{"formula": "Ir3Rh5", "sg": "P4/mmm", "xc": "r2SCAN", "formation energy from the elements [eV per atom]": -0.02}
{"formula": "Ir4TiY2Si3", "sg": "P-4m2", "xc": "r2SCAN", "formation energy from the elements [eV per atom]": -1.14}
{"formula": "ZnFe2(SeO4)4", "sg": "P-1", "xc": "r2SCAN+U", "formation energy from the elements [eV per atom]": -1.02}
{"formula": "full-Heusler GaVRu2", "xc": "r2SCAN", "formation energy from the elements [eV per atom]": -0.55}
{"formula": "ordered Hg0.2Zn0.8S0.2Se0.8", "sg": "I-4m2", "xc": "PBEsol", "formation energy from the elements [eV per atom]": -0.58}
{"formula": "V2KO5", "sg": "Pmmn", "xc": "PBEsol", "formation energy from the elements [eV per atom]": -2.42}
{"formula": "Ga2LaSi2", "sg": "P-3m1", "xc": "SevenNet-0 (machine-learned potential)", "formation energy from the elements [eV per atom]": -0.47}
{"formula": "InF2", "sg": "Fm-3m", "xc": "r2SCAN+rVV10", "formation energy from the elements [eV per atom]": -2.26}
{"formula": "RuCaNaCl6", "sg": "P-31c", "xc": "r2SCAN+rVV10", "formation energy from the elements [eV per atom]": -1.75}
{"formula": "MoNa3O4Cl", "sg": "P4/nmm", "xc": "r2SCAN", "formation energy from the elements [eV per atom]": -2.19}
{"formula": "fcc cadmium metal", "xc": "r2SCAN", "formation energy from the elements [eV per atom]": 0.02, "measured": "Cd (α): formation enthalpy = -0.14 kcal/mol"}
{"formula": "ordered Mg0.5Cd0.5Cu", "sg": "Fm-3m", "xc": "PBEsol", "formation energy from the elements [eV per atom]": -0.04}
{"formula": "In2SSe2", "sg": "I41md", "xc": "rev-vdW-DF2", "remark": "doubtful: it includes the strain energy of another functional's geometry", "formation energy from the elements [eV per atom]": -0.48}
{"formula": "GaNiLa", "sg": "P63/mmc", "xc": "LDA", "remark": "doubtful: it includes the strain energy of another functional's geometry", "formation energy from the elements [eV per atom]": -0.49}
{"formula": "InLiLaCa", "sg": "P-43m", "xc": "PBEsol", "formation energy from the elements [eV per atom]": -0.28}
{"formula": "MoTaSSe3", "sg": "P3m1", "xc": "rVV10", "formation energy from the elements [eV per atom]": -0.73}
{"formula": "bismuth antimonate (BiSbO4)", "sg": "Pnna", "xc": "HSE06", "formation energy from the elements [eV per atom]": -1.34}
{"formula": "ordered Na0.5Li1.5SrS2", "sg": "P3m1", "xc": "r2SCAN+rVV10", "formation energy from the elements [eV per atom]": -1.83}
{"formula": "CuIrScSi2", "sg": "I-4m2", "xc": "r2SCAN", "formation energy from the elements [eV per atom]": -0.73}
{"formula": "Al37Cu2Fe12", "sg": "Cm", "xc": "r2SCAN", "formation energy from the elements [eV per atom]": -0.23}
{"formula": "Na2CsP", "sg": "Fm-3m", "xc": "PBEsol+D3", "formation energy from the elements [eV per atom]": -0.23}
{"formula": "Sr4Mg3Al5", "sg": "P63/mmc", "xc": "r2SCAN", "formation energy from the elements [eV per atom]": -0.21}
{"formula": "Sn2NiSc8", "sg": "C2/m", "xc": "r2SCAN", "formation energy from the elements [eV per atom]": -0.37}
{"formula": "Al2Ga2B3N7", "sg": "Imm2", "xc": "vdW-DF-C09", "remark": "doubtful: it includes the strain energy of another functional's geometry", "formation energy from the elements [eV per atom]": -1.14}